According to PBEsol+SOC, Mo3Al2C (space group P4132) has a density of states within about 0.4 eV of the Fermi level of 0.676 states/eV per atom.
According to r2SCAN+rVV10, the (10-10) BiCuCa surface (space group P6₃/mmc) (terminated by half a layer of Ca over CuBi) has a surface energy of 1.1 J/m2.
At the SevenNet-l3i5 (machine-learned potential) level, V2MoCrN4 (space group P-6m2) shows a volume of 9 Å³/atom.
At the r2SCAN level, BiK₅O₅ (space group C2/c) shows a mean Bader basin volume (K) of 20.1 Å³, a mean Bader basin volume (Bi) of 16.5 Å³ and a mean Bader basin volume (O) of 18.8 Å³.